Crystal  Symmetry  Theory  Result
SnHfS3Te  P3m1, #156  r2SCAN+rVV10  unit cell volume (Z = 1) 150.7 Å³
SnPd2Au2Sb  Pmm2, #25  GGA-PBEsol  unit cell volume 251.2 Å³; number of atoms in the cell 12; volume per atom 20.94 Å³
La2Rh4NiAs3  P-4m2  MACE-MPA-0 (machine-learned potential)  cell volume V 182.3 Å³; number of atoms in the cell 10
Hf5Sn7O24  Pmmm  r2SCAN+rVV10  unit-cell volume 440.3 Å³; number of atoms in the cell 36
SeO2  P42/mbc  MACE-MPA-0+D3(BJ) (machine-learned potential)  volume of the unit cell (24 atoms) 356.3 Å³
AlGaSb2  Pm, #6  CHGNet 0.3.0 (machine-learned potential)  unit cell volume 358.0 Å³; number of formula units Z 3; volume per atom 29.83 Å³
PdYAs  P63mc, #186  r²SCAN  conventional cell volume (6 atoms) 119.7 Å³; volume per atom 19.95 Å³
TiAu3  Pmmn  PET-OMat-S (machine-learned potential)  cell volume 137.7 Å³; number of formula units Z 2
Zn2SSe  R3m, #160  DFT-LDA  unit-cell volume (hexagonal axes) 485.5 Å³; number of formula units Z 6
W8Ta3Zr  P3m1, #156  r²SCAN  volume of the unit cell 211.5 Å³; number of atoms in the cell 12
MgAlCH  P4/mmm, #123  RPBE  conventional cell volume 41.37 Å³; number of atoms in the cell 4; volume per atom 10.34 Å³
MgSrSbF  R-3m, #166  r2SCAN+rVV10  cell volume V (hexagonal axes, 24 atoms) 600.2 Å³
In2Pd  I4/mcm, #140  HSE  volume of the conventional unit cell (12 atoms) 247.6 Å³; volume per atom 20.64 Å³
MgZnO2  R3m  rigid-ion Morse (force field)  unit cell volume (hexagonal axes) 285.1 Å³; number of atoms in the cell 24; volume per atom 11.88 Å³
D023 Al3Hf  I4/mmm, #139  r2SCAN+D4  unit-cell volume 267.5 Å³; number of formula units Z 4
ZrO2  P42/nmc, #137  CHGNet 0.3.0 (machine-learned potential)  volume of the conventional unit cell (Z = 2) 70.25 Å³